Simulation summary

[GGA-PBEsol] C16 Zr2Ni [I4/mcm, #140]: elastic tensor component C33 = 175 GPa, elastic tensor component C44 = 28.2 GPa, elastic tensor component C66 = 9.9 GPa; vs measured: C33 144.8 GPa (single crystal, 293 K), C44 23.99 GPa (single crystal, 293 K), C66 9.66 GPa (single crystal, 293 K)
[HSE06 + SOC] interface of Zn0.125Mg0.875Se0.5Te0.5 with ZnxMg1−xTe (x = 0.6875) on a (001) GaSb substrate: conduction band offset of the second layer with respect to the first layer = 0.241 eV, valence band offset of the first layer with respect to the second layer = -0.728 eV, calculated Eg(first layer) = 2.698 eV, calculated Eg(second layer) = 2.211 eV
[HLE16] RuBiSb [P21/c]: calculated Eg = 0.00 eV
[r²SCAN] La3Au3Si2 [Cmcm]: N_5d(EF) of La in states/(eV·La atom) = 0.66, N_4f(EF) of La in states/(eV·La atom) = 0.079, N_5d(EF) of Au in states/(eV·Au atom) = 0.061, N_3p(EF) of Si in states/(eV·Si atom) = 0.34
[r²SCAN] orthorhombic Si5 Sn1 [Cmc2_1, #36]: average electron effective mass = 0.26 mₑ
[r2SCAN+rVV10] triclinic Cs1 H2 I3 [P-1, #2]: calculated minimum direct energy gap = 4.00 eV, calculated band gap including spin-orbit coupling = 3.62 eV
[HSE] LiSm2OsO6 [P21/c], (001) surface, ending in half a plane of Sm2O2 over 2 O, LiOs, 2 O, Sm2O2 and 2 O, from the bulk band edges (remark: 4f levels left out): surface electron affinity χ = 1.37 eV
[r2SCAN+rVV10] Hg2AsBr [Pmma]: electric field gradient Vzz at As = 5.14 ×10²¹ V/m², EFG asymmetry (As) = 0.44, As quadrupolar coupling magnitude = 38.6 MHz, highest NQR transition frequency for As = 19.9 MHz, electric field gradient Vzz at Br = 18.4 ×10²¹ V/m², EFG asymmetry (Br) = 0.30